Simulation summary

With DFT (r2SCAN), we obtain for PtLa2O4 (space group Cmce) (calculated at 600 K) a lattice thermal conductivity (κ_l) along [100] of 1.5 W/(m K), a b-direction phonon thermal conductivity k_ph of 4.4 W/(m K) and a κ_ph ∥ c of 4.9 W/(m K).

With DFT (r2SCAN), we obtain for BeZnS2 (space group Pna2_1) (calculated at 300 K) a lattice thermal conductivity (κ_l) along [100] of 18 W/(m K), a b-direction phonon thermal conductivity k_ph of 18 W/(m K) and a κ_ph ∥ c of 20 W/(m K).

Calculations on AlWO4 (space group Cmmm) (at 600 K) with r²SCAN+U yield a lattice thermal conductivity (k_L) of 9.5 W/(m K), a lattice thermal conductivity without isotope scattering of 9.5 W/(m K), a κ_ph with boundary scattering for 100 nm grains of 7.6 W/(m K), a lattice thermal diffusivity α_L of 2.6 mm²/s, a C_V/V of 3.71 MJ/(m³ K) and a heat-capacity-weighted anharmonic linewidth-to-frequency ratio in percent of 5.4.

With r²SCAN+rVV10, we obtain for MnGeSe3 (space group R-3) (calculated at 600 K) (remark: metallic, and in good metals electrons carry most of the heat; the lattice part leaves out scattering by electrons, so may be too high) a lattice thermal conductivity (κ_l) along [100] of 2.5 W/(m K), a b-direction phonon thermal conductivity k_ph of 2.5 W/(m K) and a κ_ph ∥ c of 0.56 W/(m K).

With r²SCAN+U, we obtain for Co2Ba2ClF7 (space group P2_1/m) (calculated at 300 K) a lattice thermal conductivity (κ_l) along [100] of 0.92 W/(m K), a b-direction phonon thermal conductivity k_ph of 1.6 W/(m K) and a κ_ph ∥ c of 1.0 W/(m K).

Calculations on La2NHTe (space group I-4m2) (calculated at 300 K) with DFT (r2SCAN) yield a lattice thermal conductivity (κ_l) along [100] of 6.9 W/(m K), a b-direction phonon thermal conductivity k_ph of 6.9 W/(m K) and a κ_ph ∥ c of 2.7 W/(m K).

With DFT (r2SCAN), we obtain for ScCu3Ba4O9 (space group Pm-3n) (calculated at 300 K) (remark: metallic, and in good metals electrons carry most of the heat; the lattice part leaves out scattering by electrons, so may be too high) a lattice thermal conductivity (k_L) of 4.3 W/(m K), a lattice thermal conductivity without isotope scattering of 4.3 W/(m K), a κ_ph with boundary scattering for 100 nm grains of 3.1 W/(m K), a lattice thermal diffusivity α_L of 1.8 mm²/s, a C_V/V of 2.40 MJ/(m³ K) and a heat-capacity-weighted anharmonic linewidth-to-frequency ratio in percent of 2.4.

Calculations on Zn2Ba2As2O (space group C2/m) (calculated at 300 K) with DFT (r2SCAN) yield a lattice thermal conductivity (k_L) of 2.4 W/(m K), a lattice thermal conductivity without isotope scattering of 2.4 W/(m K), a κ_ph with boundary scattering for 100 nm grains of 1.8 W/(m K), a lattice thermal diffusivity α_L of 1.4 mm²/s, a C_V/V of 1.73 MJ/(m³ K) and a heat-capacity-weighted anharmonic linewidth-to-frequency ratio in percent of 2.7.

With DFT (r2SCAN), we obtain for Sr3ScB3O9 (space group R-3) (calculated at 600 K) a lattice thermal conductivity (κ_l) along [100] of 1.1 W/(m K), a b-direction phonon thermal conductivity k_ph of 1.1 W/(m K) and a κ_ph ∥ c of 1.5 W/(m K).

Calculations on CoRbCl3 (space group P6_3/mmc) (calculated at 300 K) with r²SCAN+U+rVV10 yield a lattice thermal conductivity (κ_l) along [100] of 0.65 W/(m K), a b-direction phonon thermal conductivity k_ph of 0.65 W/(m K) and a κ_ph ∥ c of 2.6 W/(m K).

Calculations on SnGe2As3 (space group C2/m) (at 600 K) with r²SCAN+rVV10 yield a lattice thermal conductivity (κ_l) along [100] of 2.0 W/(m K), a b-direction phonon thermal conductivity k_ph of 9.6 W/(m K) and a κ_ph ∥ c of 2.7 W/(m K).

With r²SCAN+rVV10, we obtain for BaGa2Te2S2 (space group Cccm) (at 600 K) a lattice thermal conductivity (κ_l) along [100] of 1.2 W/(m K), a b-direction phonon thermal conductivity k_ph of 0.60 W/(m K) and a κ_ph ∥ c of 0.50 W/(m K).

Calculations on SrBOF3 (space group P2_1/c) (calculated at 600 K) with DFT (r2SCAN) yield a lattice thermal conductivity (k_L) of 1.5 W/(m K), a lattice thermal conductivity without isotope scattering of 1.5 W/(m K), a κ_ph with boundary scattering for 100 nm grains of 1.4 W/(m K), a lattice thermal diffusivity α_L of 0.46 mm²/s, a C_V/V of 3.17 MJ/(m³ K) and a heat-capacity-weighted anharmonic linewidth-to-frequency ratio in percent of 7.5.

Calculations on CaBi4Si3O13 (space group P63) (at 300 K) with DFT (r2SCAN) yield a lattice thermal conductivity (κ_l) along [100] of 1.0 W/(m K), a b-direction phonon thermal conductivity k_ph of 1.0 W/(m K) and a κ_ph ∥ c of 0.98 W/(m K).

Calculations on ordered Mg0.8Zn0.2O (space group C2/m) (calculated at 600 K) with DFT (r2SCAN) yield a lattice thermal conductivity (κ_l) along [100] of 7.5 W/(m K), a b-direction phonon thermal conductivity k_ph of 9.9 W/(m K) and a κ_ph ∥ c of 6.8 W/(m K).

With DFT (r2SCAN), we obtain for zircon-type VTmO4 (calculated at 600 K) a lattice thermal conductivity (κ_l) along [100] of 3.5 W/(m K), a b-direction phonon thermal conductivity k_ph of 3.5 W/(m K) and a κ_ph ∥ c of 4.4 W/(m K).

With DFT (r2SCAN), we obtain for Ba3Ru2O9 (space group R-3c) (at 300 K) a lattice thermal conductivity (k_L) of 1.8 W/(m K), a lattice thermal conductivity without isotope scattering of 1.8 W/(m K), a κ_ph with boundary scattering for 100 nm grains of 1.4 W/(m K), a lattice thermal diffusivity α_L of 0.78 mm²/s, a C_V/V of 2.36 MJ/(m³ K) and a heat-capacity-weighted anharmonic linewidth-to-frequency ratio in percent of 3.2.

With DFT (r2SCAN), we obtain for Zr2FePtSb2 (space group I-42d) (at 300 K) a lattice thermal conductivity (κ_l) along [100] of 9.7 W/(m K), a b-direction phonon thermal conductivity k_ph of 9.7 W/(m K) and a κ_ph ∥ c of 9.2 W/(m K).

With DFT (r2SCAN), we obtain for CuSr2O2Cl2 (space group I4/mmm) (calculated at 300 K) a lattice thermal conductivity (κ_l) along [100] of 5.6 W/(m K), a b-direction phonon thermal conductivity k_ph of 5.6 W/(m K) and a κ_ph ∥ c of 1.2 W/(m K).

With DFT (r2SCAN), we obtain for Ba3Si6O12N2 (space group P-3) (calculated at 300 K) a lattice thermal conductivity (κ_l) along [100] of 3.6 W/(m K), a b-direction phonon thermal conductivity k_ph of 3.6 W/(m K) and a κ_ph ∥ c of 2.1 W/(m K).

Calculations on CdGa4Sb4S (space group R3m) (at 300 K) with r²SCAN+rVV10 yield a lattice thermal conductivity (κ_l) along [100] of 14 W/(m K), a b-direction phonon thermal conductivity k_ph of 14 W/(m K) and a κ_ph ∥ c of 9.5 W/(m K).

Calculations on GaLiGeO4 (space group R-3) (calculated at 600 K) with DFT (r2SCAN) yield a lattice thermal conductivity (κ_l) along [100] of 2.9 W/(m K), a b-direction phonon thermal conductivity k_ph of 2.9 W/(m K) and a κ_ph ∥ c of 4.1 W/(m K).

Calculations on wolframite-type TaScO4 (space group P2/c) (calculated at 300 K) with DFT (r2SCAN) yield a lattice thermal conductivity (κ_l) along [100] of 9.7 W/(m K), a b-direction phonon thermal conductivity k_ph of 6.8 W/(m K) and a κ_ph ∥ c of 12 W/(m K).

With DFT (r2SCAN), we obtain for Cu2GaBS4 (space group I-4) (at 600 K) a lattice thermal conductivity (κ_l) along [100] of 3.1 W/(m K), a b-direction phonon thermal conductivity k_ph of 3.1 W/(m K) and a κ_ph ∥ c of 3.3 W/(m K).

Calculations on CuLiO (space group I4/mmm) (calculated at 300 K) with DFT (r2SCAN) yield a lattice thermal conductivity (κ_l) along [100] of 8.3 W/(m K), a b-direction phonon thermal conductivity k_ph of 8.3 W/(m K) and a κ_ph ∥ c of 6.7 W/(m K).

Calculations on Cr3BO6 (space group Pnma) (calculated at 600 K) with r²SCAN+U yield a lattice thermal conductivity (κ_l) along [100] of 15 W/(m K), a b-direction phonon thermal conductivity k_ph of 15 W/(m K) and a κ_ph ∥ c of 15 W/(m K).

Calculations on Nb2O5 (space group P2_1/m) (calculated at 600 K) with r²SCAN+rVV10 yield a lattice thermal conductivity (k_L) of 3.4 W/(m K), a lattice thermal conductivity without isotope scattering of 3.4 W/(m K), a κ_ph with boundary scattering for 100 nm grains of 3.0 W/(m K), a lattice thermal diffusivity α_L of 1.1 mm²/s, a C_V/V of 3.06 MJ/(m³ K) and a heat-capacity-weighted anharmonic linewidth-to-frequency ratio in percent of 4.8.

Calculations on YLaS3 (space group Pnma) (calculated at 300 K) with r²SCAN+rVV10 yield a lattice thermal conductivity (κ_l) along [100] of 1.5 W/(m K), a b-direction phonon thermal conductivity k_ph of 1.2 W/(m K) and a κ_ph ∥ c of 1.2 W/(m K).

Calculations on Li2ZrN2 (space group P-3m1) (at 300 K) with DFT (r2SCAN) yield a lattice thermal conductivity (k_L) of 13 W/(m K), a lattice thermal conductivity without isotope scattering of 14 W/(m K), a κ_ph with boundary scattering for 100 nm grains of 8.7 W/(m K), a lattice thermal diffusivity α_L of 4.6 mm²/s, a C_V/V of 2.92 MJ/(m³ K) and a heat-capacity-weighted anharmonic linewidth-to-frequency ratio in percent of 2.0.

Calculations on Zn2SnSe4 (space group I-42m) (at 300 K) with r²SCAN+rVV10 yield a lattice thermal conductivity (k_L) of 5.6 W/(m K), a lattice thermal conductivity without isotope scattering of 5.8 W/(m K), a κ_ph with boundary scattering for 100 nm grains of 3.1 W/(m K), a lattice thermal diffusivity α_L of 3.6 mm²/s, a C_V/V of 1.56 MJ/(m³ K) and a heat-capacity-weighted anharmonic linewidth-to-frequency ratio in percent of 0.89.

Calculations on Al5AuS8 (space group F-43m) (calculated at 600 K) with DFT (r2SCAN) yield a lattice thermal conductivity (k_L) of 1.3 W/(m K), a lattice thermal conductivity without isotope scattering of 1.3 W/(m K), a κ_ph with boundary scattering for 100 nm grains of 1.2 W/(m K), a lattice thermal diffusivity α_L of 0.60 mm²/s, a C_V/V of 2.17 MJ/(m³ K) and a heat-capacity-weighted anharmonic linewidth-to-frequency ratio in percent of 6.0.